PBE gives ordered InP₀.₅Sb₀.₅ [R3m] a unit cell volume (hexagonal axes) of 378.9 Å³ and a number of atoms in the cell of 12.
MACE-MPA-0 (machine-learned potential) gives CaMgAu₂Al [I4̄m2] a unit cell volume of 216.2 Å³, a number of atoms in the cell of 10 and a volume per atom of 21.62 Å³.